First-principles data

* Sn4SBr6 (space group No. 12): r2SCAN+rVV10 average QTAIM charge of Sn 1.17 e, average QTAIM charge of S -0.99 e, average QTAIM charge of Br -0.61 e
* HgTe (space group No. 216), under biaxial strain of -1.5% in the (001) plane: MACE-MPA-0 (machine-learned potential) lowest optical phonon frequency at Γ (imaginary shown as negative) 97.11 cm^-1
* ordered Ta0.5Nb2.5Sb(100) (space group No. 115), outermost layer half a plane of Nb, subsurface TaNbSb and, on the other side, outermost layer half a plane of Nb, subsurface Nb2Sb: DFT (r2SCAN) average surface energy 2.19 J m⁻², isotropic part of the mean tensile surface stress 2.4 N/m
* AlSc2Cu3O6 (space group No. 12): DFT-PBEsol ε_∞ (isotropic average) 6.046, lattice thermal conductivity (κ_xx + κ_yy + κ_zz)/3 at 300 K 12.74 W/(m K), κ_l,avg (300 K, no isotope scattering) 12.85 W/(m K), n_∞ (orientational average) 2.459
* ordered AlP0.6Sb0.4 (space group No. 160), -4.5% (10-10) biaxial strain, out-of-plane dimension fixed: DFT (r2SCAN) lowest optical phonon frequency at Γ (imaginary shown as negative) 33.24 cm^-1
* Sn3SrTe4 (space group No. 65): r2SCAN+rVV10 electron effective mass m_n* (density of states) 0.25 m₀, effective density of states in the conduction band at 300 K 3.1e+18 cm^-3, energy offset of the second conduction band from the first 0.00 eV, valence-band hole effective mass 0.062 m₀, valence-band density-of-states effective mass 0.068 m₀, hole effective density of states (Nv) at 300 K 4.5e+17 cm^-3
* Ba2MgMo4O10(SeO3)4 (space group P1): r2SCAN+U average Bader volume of Ba 25.8 Å³, average Bader volume of Mg 5.1 Å³, average Bader volume of Mo 9.7 Å³, average Bader volume of Se 15.3 Å³, average Bader volume of O 15.5 Å³
* Nb3V2C2N3 (space group P3m1), neutral V-on-Nb antisite (site 3 of 3), 40-atom cell, from the pure elements: PET-OMAD-S (machine-learned potential) formation energy E_f 0.09 eV
* InAuS2 (space group No. 62): r2SCAN+rVV10 band center ε_3p − E_VBM of occupied S states -3.04 eV
* Ca2Pd7InP3 (space group I-4m2): DFT (r2SCAN) bare conduction-electron plasma energy E_p 3.48 eV, minimum unscreened plasma energy over polarizations 2.06 eV, ħω of the lowest plasmon 14.10 eV, negative of the ratio of the real to the imaginary part of the permittivity at 633 nm 0.12, percentage of solar radiation absorbed by an opaque slab 42 %, T_lum (film thickness 10 nm) 31 %
* CsCl-type GaNi: DFT (r2SCAN) theoretical density 8.95 g/cm^3, energy above the lowest-energy combination of other phases 41 meV per atom, E_coh per atom 4.11 eV/atom, electronic DOS g(E_F) 0.40 per eV per atom
* Sn2AuIr (space group No. 164): DFT (r2SCAN) plasma frequency 6.58 eV, root-mean-square Fermi velocity 9.54 ×10⁵ m/s, ρ_0 × λ 11.0 ×10⁻¹⁶ Ω m², minimum plasma frequency 4.42 eV, highest plasma frequency ω_p in any direction 7.43 eV, resistivity scaling figure of merit ρλ for the best axis 8.75 ×10⁻¹⁶ Ω m²
* rh-In2O3, shear strain of +4.5% between the [1-100] and [11-20] directions: HLE16 average electron effective mass 0.23 m₀; vs measured: unstrained In2O3 (Ia-3): electron mass = 0.3 m_e (density-of-states)
* SnIn4Se8(103) (space group No. 81): r2SCAN+rVV10 surface energy 0.60 J m⁻²
* CdK2O2 (space group No. 15): G0W0 from r2SCAN (with r2SCAN's spin-orbit coupling added) calculated spin-orbit-corrected G0W0 minimum direct gap 3.23 eV, calculated energy of the minimum direct gap above E_g in G₀W₀ with SO coupling 0.03 eV
* Rb3LuCl6 (space group R-3): r2SCAN+rVV10 m* of holes parallel to the (001) plane 12 m₀, hole effective mass along the c axis 8.3 m₀